Compound  Space group  Functional  Remark  Result
PbWF₆  Fm3̄m  PBEsol  -  volume of the unit cell (Z = 4) 685.6 Å³
SnSi₃O₈  Pmmm  SevenNet-l3i5+D3(BJ) (machine-learned potential)  -  volume of the unit cell 108.4 Å³; number of formula units Z 1
W₄NiGaS₈  F4̄3m  PET-OMat-S (machine-learned potential)  -  volume of the unit cell 979.9 Å³; number of atoms in the cell 56
Mg2CaZnO4  Pmm2  r²SCAN  -  volume of the unit cell (8 atoms) 84.83 Å³
H4CrNBr3  P63  r²SCAN  -  volume of the unit cell (18 atoms) 307.4 Å³
Rh3Si5  P21/c  r²SCAN  -  volume of the unit cell 931.2 Å³; number of formula units Z 8
CoPO4  Pca21  r²SCAN+U  -  volume of the unit cell (Z = 8) 731.0 Å³
defect chalcopyrite zinc selenogallate  I4̄  optB86b-vdW  -  volume of the unit cell 337.7 Å³; number of formula units Z 2
Li₅TaO₅  C2/c  r²SCAN  -  volume of the unit cell 453.2 Å³; number of atoms in the cell 44
Ba₄SrCa₃Bi₄  I4̄2m  r²SCAN  -  volume of the unit cell 969.2 Å³; number of formula units Z 2
dimagnesium silicate (Mg₂SiO₄)  Fd3̄m  rigid-ion Morse (force field)  -  volume of the unit cell (Z = 8) 542.0 Å³
CaCuSb₂  P4/nmm  OFR2  -  volume of the unit cell (Z = 2) 185.9 Å³
Ta₂Nb₂VN₅  P6̄m2  r²SCAN  -  volume of the unit cell (10 atoms) 104.3 Å³
HfCoNiSi₃  R3m  PBEsol  -  volume of the unit cell (hexagonal axes, 18 atoms) 259.1 Å³
KCuMoN₂  P4̄m2  PBEsol  -  volume of the unit cell (5 atoms) 80.78 Å³
TiTaNbC3  I4mm  PBEsol  -  volume of the unit cell (12 atoms) 127.9 Å³
Ga₄Al₃Sb₄As₃  R3m  MACE-MPA-0 (machine-learned potential)  -  volume of the unit cell (hexagonal axes) 1133 Å³; number of formula units Z 3; volume per atom 26.97 Å³
NaAgF3  Cc  HSE06  -  volume of the unit cell (Z = 4) 298.8 Å³
Ti₄CoPd  P4/mmm  MACE-MPA-0 (machine-learned potential)  -  volume of the unit cell (Z = 1) 91.47 Å³
Mg₂Zn₄Se₅Te  P3m1  PBEsol  -  volume of the unit cell (12 atoms) 294.8 Å³; volume per atom 24.57 Å³
rubidium tetrafluoroaurate(III) (RbAuF₄)  I4/mcm  r²SCAN  -  volume of the unit cell 456.0 Å³; number of formula units Z 4
KLiS  P4/nmm  HSE06  -  volume of the unit cell 129.2 Å³; number of atoms in the cell 6
Mn₃CoNi₄  C2/m  r²SCAN  -  volume of the unit cell 186.4 Å³; number of formula units Z 2
Li2YAsO4  P2/m  MACE-MPA-0 (machine-learned potential)  -  volume of the unit cell 93.52 Å³; number of atoms in the cell 8
TlAgF₃  Pm3̄m  r²SCAN  -  volume of the unit cell 82.05 Å³; number of atoms in the cell 5
InGaAl2N4  I-4  PET-OMat-S (machine-learned potential)  -  volume of the unit cell 193.7 Å³; number of formula units Z 2
Ge₃O₄  P4₂/mbc  r²SCAN  -  volume of the unit cell (Z = 4) 365.7 Å³
Ba₁₀La₂Cu₃O₆N₆  Immm  PBEsol  -  volume of the unit cell (54 atoms) 1081 Å³
Al₃NPSb  Cm  r²SCAN  -  volume of the unit cell (12 atoms) 223.2 Å³
Al₂NAs  P3m1  PBE+D3(BJ)  doubtful: it relaxed to a cell whose proportions differ from the given one's by over 8%  volume of the unit cell 170.1 Å³; number of formula units Z 3; volume per atom 14.17 Å³
Li₈Cd₄Sn₃Pd  Pm3̄m  MACE-MPA-0 (machine-learned potential)  -  volume of the unit cell 288.6 Å³; number of atoms in the cell 16; volume per atom 18.04 Å³
zirconium monogermanide (ZrGe)  Fm3̄m  AM05  -  volume of the unit cell 159.5 Å³; number of formula units Z 4; volume per atom 19.94 Å³